| crystal | symmetry | system | method | remark | result |
|---|---|---|---|---|---|
| Ge2PtZr2 | P4/mbm, No. 127 | neutral platinum antisite on the germanium site (Pt_Ge), 30-atom cell, chemical potentials of the pure elements | HSE06 | doubtful: it includes the strain energy of another functional's geometry | formation energy -0.72 eV |
| CaGa4NbS | P4/nmm, No. 129 | - | r²SCAN | - | total magnetic moment per atom 0.00 μB per atom |